First-principles data

At the r2SCAN+rVV10 level, Ni (001) in contact with HfO$_2$ (110) (polar orthorhombic hafnia type) (remark: this method failed a lab check: a work of adhesion's change between two substrates) shows a work of separation (WoS) of 2.14 J m-2, a metal–substrate work of adhesion W$_a$ (not exceeding 2σ_metal) of 2.14 J m-2 and a Young–Dupré contact angle of 105 degrees. At the r2SCAN+rVV10 level, a hexagonal K$_3$As (0001)/rhombohedral SnSb$_2$Te$_4$ (0001) junction shows a work of interfacial separation of 0.45 J m-2, a shortest film–substrate distance of 3.40 Å and an interface dipole Δ of -2.14 eV. According to r2SCAN+rVV10, I4/mmm MoSi2(001) on I-42d MgGeP2(110) (remark: this method failed a lab check: work of separation) has a work of interfacial separation of 1.60 J m-2. According to r2SCAN+rVV10, Pm-3m SrHg(110) on Pnma Sb2S3(100) (remark: this method failed a lab check: work of separation) has a work of interfacial separation of 1.57 J m-2.